When Ge1 O3 Ti1 (space group Pm3̄m) is calculated with GGA-PBEsol, the optical constant k at λ = 193 nm is 2.308, the mean clamped-ion dielectric constant is 9.741, the static refractive index n(0) averaged over directions is 3.121 and the birefringence Δn (ne − no) is 0.000.